Simulation summary

formula	symmetry	case	theory	remark	substitutional energy [eV]
hexagonal NbAu2	P6/mmm	In substituting for Nb, substituted fraction x = 1/9	optB88-vdW	doubtful: it includes the strain energy of another functional's geometry	1.14